DFT results

compound, symmetry, system, method, remark, result, measured
Pt2P, Fm-3m, -, PBE, -, calculated density 14.60 g cm⁻³; decomposition energy (negative if stable) 211 meV atom⁻¹; cohesive energy E_c 5.08 eV atom⁻¹; density of states at the Fermi level 1.01 per eV per atom, -
argutite (GeO2), -, pressure: 6 GPa, PBE, -, electron effective mass 0.22 m₀, -
TiSiO4, Cmmm, -, SevenNet-l3i5 (machine-learned potential), -, lowest zone-center optical phonon frequency (negative if imaginary) 143.9 cm-1, -
LaLu4N5, R-3m, -, r²SCAN, -, calculated density 10.60 g cm⁻³; decomposition energy (negative if stable) 57 meV atom⁻¹; cohesive energy E_c 6.42 eV atom⁻¹, -
Ru2AgNi, #139, -, PBE, -, D(E) averaged from about 0.2 eV below to about 0.2 eV above E_F 1.253 states/eV per atom; mean Fermi velocity ⟨v_F⟩ 3.519 10⁵ m/s, -
AlBaGeH, #156, pressure: 8 GPa, PBEsol, -, calculated E_g (direct) 1.307 eV, -
CsN3, #12, -, r²SCAN+rVV10, -, lowest optical phonon frequency ω_opt(Γ) 107 cm-1; highest Γ-point phonon frequency including LO–TO splitting 2169 cm-1, -
τ-MnAl, P4/mmm, -, "PBEsol+DMFT at 600 K with a fixed double counting, paramagnetic", -, "band gap of the paramagnetic state from DMFT 0.0 eV; largest equal-time local moment along one axis in DMFT 2.98 μB; largest long-time local moment (z component, paramagnetic DMFT) 2.6 μB", -
monoclinic Dy2O3, -, -, HSE06, 4f levels left out, calculated smallest direct gap 5.77 eV, Dy2O3 (Ia-3): band gap 5.0 eV
VTa3O6, #1, -, PBE, -, net magnetic moment μ 0.00 Bohr magnetons per atom, -
InMgCl3, #221, -, "r²SCAN+rVV10 with independent particles and G0W0's gap, at long wavelengths", -, long-wavelength birefringence in the independent-particle approximation 0.000; index of refraction n(λ → ∞) at the independent-particle level 1.87, -
ordered Sc0.5Al0.5N, #129, -, PBE, -, calculated E_g (direct) 0.260 eV, -